DFT results

CuTe2Y (space group P2/m) / Boltzmann equation in r2SCAN / off-diagonal fraction κOD/κL at 300 K (BTE, r2SCAN) 9.02 % / κph anisotropy (most conductive over least conductive direction) at T = 300 K in r2SCAN 1.81 / lattice thermal conductivity along the least conductive direction at 300 K (r2SCAN) 1.32 W/m·K / mean fractional phonon linewidth ⟨Γ/ω⟩ at T = 300 K from r²SCAN 3.7 % / r2SCAN BTE lattice thermal conductivity at 300 K, averaged over x, y and z 1.82 W/m·K
HfSn6Ti6 (space group P6/mmm) / r²SCAN / D(EF) with spin-orbit interaction 0.47 per eV per atom
CaGa2S4 (space group Fddd) / HSE / calculated Eg (direct) 3.97 eV / calculated band gap including spin-orbit coupling 3.94 eV; vs observed: band gap 4.2 eV (orthorhombic)
ILaNiO6 (space group P312), at 600 K / r²SCAN / median mean free path of heat-carrying phonons 14 nm / median phonon group velocity (heat-carrying modes) 2.9 km s⁻¹ / median τph (heat carriers) 4.5 ps
Hf2RuPt (space group Cmcm) / r²SCAN / mean imaginary dielectric constant ε₂ due to interband transitions at wavelengths of 800 to 2500 nm 27
Ni2CoTeO6 (space group R3) / r2SCAN+U / shear modulus G 76.5 GPa / Young's modulus 201 GPa / Poisson's ratio 0.31 / calculated density 6.28 g/cc / hydrostatic bulk modulus 175 GPa / A^U 0.09
AuIn (space group P6_3/mmc) / RPA@r2SCAN / ΔHf -0.22 eV/atom; vs observed: AuIn (phase not stated): formation enthalpy -10.8 kcal/mol (298.15 K)
MgZn2Te3 (space group Cc), Li on Mg's site / r2SCAN+rVV10 with HSE06 band edges / acceptor level (-/0) above Ev 0.08 eV / acceptor level (-/0) below Ec 2.51 eV
Al2O5Sn (space group Cmcm), substitutional Sc impurity at the Sn site / r2SCAN, against HSE06's band edges / donor CTL below the CB minimum 3.68 eV / acceptor level position above Ev 1.56 eV / energy separation between the deepest defect level and the nearest band edge 1.56 eV
YNiP2 (space group P4/nmm) / r²SCAN / yttrium 4d density of states at the Fermi energy per eV per yttrium atom 0.55 / nickel 3d density of states at the Fermi energy per eV per nickel atom 1.21 / phosphorus 3p density of states at the Fermi energy per eV per phosphorus atom 0.46
Cs2TlAg2Br7 (space group I4/mmm) / r2SCAN+rVV10 / thallium 6s density of states at the Fermi energy per eV per thallium atom 0.00 / thallium 6p density of states at the Fermi energy per eV per thallium atom 0.001 / silver 4d density of states at the Fermi energy per eV per silver atom 0.29 / bromine 4p density of states at the Fermi energy per eV per bromine atom 0.21
BrInTe (space group C2/m) / r2SCAN+D3(BJ) / me* 0.47 m0
Br6InNa2V (space group P1) / HSE / magnitude of the largest V magnetic moment within atomic spheres 1.87 μB
IrF3 (space group R-3c), at 300 K / r²SCAN / κ_lat 26 W/m·K / isotopically pure lattice thermal conductivity 26 W/m·K / polycrystalline lattice thermal conductivity (100 nm grain size) 16 W/m·K / lattice thermal diffusivity αL 9.6 mm²/s / ρc_v 2.74 MJ/(m³ K) / heat-capacity-weighted relative anharmonic linewidth (% of phonon frequency) 2.1
LiPSe2 (space group Cc) / r2SCAN shifted to the HSE06 gap / calculated absorption onset relative to the band gap 0.14 eV / direct optical absorption onset E_onset at 10 μm⁻¹ 2.21 eV / coefficient of direct absorption for 589 nm light 6.9 per μm / ideal solar cell efficiency η (thickness L = 0.5 μm, direct absorption) 25.0 %
KNpO4 (space group P2_1/c) / HSE / calculated band gap Eg 3.33 eV
C15H11NO4 (space group P-1) / r2SCAN+rVV10 / formation energy relative to the convex hull 225 meV per atom / crystal binding energy relative to isolated atoms 5.32 eV/atom / calculated density 1.58 g/cc
Ba8Ga2Sr (space group C2/m) / r²SCAN / calculated band gap Eg 0.00 eV
MoO7TeZn2 (space group P2_1), O self-interstitial / HSE / transition level (0/2+) above Ev 1.17 eV / transition level (0/2+) below Ec 3.63 eV / transition level (2-/0) above Ev 2.84 eV / transition level (2-/0) below Ec 1.96 eV
AgAl5BaNi (space group C2/m) / r²SCAN / mean density of states in a window of roughly ±0.4 eV centred on EF 0.300 states/eV per atom
BiIn2La8 (space group C2/m) / r²SCAN / D(EF) with spin-orbit interaction 1.09 per eV per atom
As2CaMg2 (space group P-3m1), substitutional C impurity at the As site / r2SCAN with HSE06 band edges (remark: further charges may be stable) / N_unpaired (q = 0) 1 / N_unpaired (q = -1) 0.00
GdGe2O7Sc (space group C2) / HSE / calculated Eg (direct) 5.78 eV
K2LiNaTe2 (space group P-4m2) / r2SCAN+D4 / calculated band gap Eg 2.84 eV